Computed values

Nb2VSb (space group P4_2/mmc)
functional: r²SCAN
plasma frequency: 1.93 eV
root-mean-square Fermi velocity: 2.34 ×10⁵ m/s
ρ_0 × λ: 34.6 ×10⁻¹⁶ Ω m²
plasma frequency along the direction where it is lowest: 1.87 eV
largest principal value of ω_p: 2.05 eV
ρλ along the most favorable axis: 29.4 ×10⁻¹⁶ Ω m²

ScCrRh4Al2 (space group P4/mmm)
functional: r²SCAN
plasma frequency: 1.51 eV
root-mean-square Fermi velocity: 1.61 ×10⁵ m/s
ρ_0 × λ: 42.8 ×10⁻¹⁶ Ω m²
plasma frequency along the direction where it is lowest: 1.29 eV
largest principal value of ω_p: 1.62 eV
ρλ along the most favorable axis: 40.4 ×10⁻¹⁶ Ω m²

ordered Hf0.25Ti0.75Pd3 (space group P4/mmm)
functional: r²SCAN
plasma frequency: 2.23 eV
root-mean-square Fermi velocity: 3.01 ×10⁵ m/s
ρ_0 × λ: 38.7 ×10⁻¹⁶ Ω m²
plasma frequency along the direction where it is lowest: 1.84 eV
largest principal value of ω_p: 2.40 eV
ρλ along the most favorable axis: 33.2 ×10⁻¹⁶ Ω m²

Ta4NbGeB2 (space group I4/mcm)
functional: r²SCAN
plasma frequency: 3.48 eV
root-mean-square Fermi velocity: 4.86 ×10⁵ m/s
ρ_0 × λ: 20.5 ×10⁻¹⁶ Ω m²
plasma frequency along the direction where it is lowest: 3.34 eV
largest principal value of ω_p: 3.54 eV
ρλ along the most favorable axis: 19.3 ×10⁻¹⁶ Ω m²

Cr5Os (space group P4/mmm)
functional: r²SCAN
plasma frequency: 2.85 eV
root-mean-square Fermi velocity: 2.83 ×10⁵ m/s
ρ_0 × λ: 19.6 ×10⁻¹⁶ Ω m²
plasma frequency along the direction where it is lowest: 2.26 eV
largest principal value of ω_p: 3.10 eV
ρλ along the most favorable axis: 17.2 ×10⁻¹⁶ Ω m²

Re2OBr8 (space group P-1)
functional: r2SCAN+rVV10
plasma frequency: 0.25 eV
root-mean-square Fermi velocity: 0.72 ×10⁵ m/s
ρ_0 × λ: 638 ×10⁻¹⁶ Ω m²
plasma frequency along the direction where it is lowest: 0.17 eV
largest principal value of ω_p: 0.34 eV
ρλ along the most favorable axis: 379 ×10⁻¹⁶ Ω m²

FeRh8 (space group I4/mmm)
functional: r²SCAN
plasma frequency: 4.97 eV
root-mean-square Fermi velocity: 3.15 ×10⁵ m/s
ρ_0 × λ: 7.10 ×10⁻¹⁶ Ω m²
plasma frequency along the direction where it is lowest: 4.85 eV
largest principal value of ω_p: 5.20 eV
ρλ along the most favorable axis: 6.28 ×10⁻¹⁶ Ω m²

MgHfIr2 (space group P4/mmm)
functional: r²SCAN
plasma frequency: 2.89 eV
root-mean-square Fermi velocity: 4.78 ×10⁵ m/s
ρ_0 × λ: 33.9 ×10⁻¹⁶ Ω m²
plasma frequency along the direction where it is lowest: 0.80 eV
largest principal value of ω_p: 3.50 eV
ρλ along the most favorable axis: 23.5 ×10⁻¹⁶ Ω m²

V4Mo3Mn (space group P4/mmm)
functional: r²SCAN
plasma frequency: 4.95 eV
root-mean-square Fermi velocity: 4.73 ×10⁵ m/s
ρ_0 × λ: 10.2 ×10⁻¹⁶ Ω m²
plasma frequency along the direction where it is lowest: 2.68 eV
largest principal value of ω_p: 5.75 eV
ρλ along the most favorable axis: 7.68 ×10⁻¹⁶ Ω m²

Sr2Ag12In5 (space group R-3m)
functional: r²SCAN
plasma frequency: 4.06 eV
root-mean-square Fermi velocity: 6.93 ×10⁵ m/s
ρ_0 × λ: 22.1 ×10⁻¹⁶ Ω m²
plasma frequency along the direction where it is lowest: 4.00 eV
largest principal value of ω_p: 4.18 eV
ρλ along the most favorable axis: 21.3 ×10⁻¹⁶ Ω m²

TiTaNb (space group Fmm2)
functional: r²SCAN
plasma frequency: 5.25 eV
root-mean-square Fermi velocity: 3.70 ×10⁵ m/s
ρ_0 × λ: 7.17 ×10⁻¹⁶ Ω m²
plasma frequency along the direction where it is lowest: 4.39 eV
largest principal value of ω_p: 6.06 eV
ρλ along the most favorable axis: 5.44 ×10⁻¹⁶ Ω m²

Sc4Rh2CuIn (space group R-3m)
functional: r²SCAN
plasma frequency: 4.06 eV
root-mean-square Fermi velocity: 4.50 ×10⁵ m/s
ρ_0 × λ: 14.2 ×10⁻¹⁶ Ω m²
plasma frequency along the direction where it is lowest: 4.00 eV
largest principal value of ω_p: 4.19 eV
ρλ along the most favorable axis: 13.7 ×10⁻¹⁶ Ω m²

Ba4Mg3Ag2 (space group C2/m)
functional: r²SCAN
plasma frequency: 2.16 eV
root-mean-square Fermi velocity: 2.88 ×10⁵ m/s
ρ_0 × λ: 34.8 ×10⁻¹⁶ Ω m²
plasma frequency along the direction where it is lowest: 1.67 eV
largest principal value of ω_p: 2.70 eV
ρλ along the most favorable axis: 24.7 ×10⁻¹⁶ Ω m²

Pd3CuAl2 (space group P4/mmm)
functional: r²SCAN
plasma frequency: 6.82 eV
root-mean-square Fermi velocity: 8.53 ×10⁵ m/s
ρ_0 × λ: 9.38 ×10⁻¹⁶ Ω m²
plasma frequency along the direction where it is lowest: 6.65 eV
largest principal value of ω_p: 6.90 eV
ρλ along the most favorable axis: 9.19 ×10⁻¹⁶ Ω m²

Pt5Zn (space group C2/m)
functional: r²SCAN
plasma frequency: 5.82 eV
root-mean-square Fermi velocity: 4.59 ×10⁵ m/s
ρ_0 × λ: 7.82 ×10⁻¹⁶ Ω m²
plasma frequency along the direction where it is lowest: 4.25 eV
largest principal value of ω_p: 7.07 eV
ρλ along the most favorable axis: 5.42 ×10⁻¹⁶ Ω m²

Sr2Pd4InSi3 (space group P-4m2)
functional: r²SCAN
plasma frequency: 4.61 eV
root-mean-square Fermi velocity: 5.60 ×10⁵ m/s
ρ_0 × λ: 13.6 ×10⁻¹⁶ Ω m²
plasma frequency along the direction where it is lowest: 3.68 eV
largest principal value of ω_p: 5.01 eV
ρλ along the most favorable axis: 11.1 ×10⁻¹⁶ Ω m²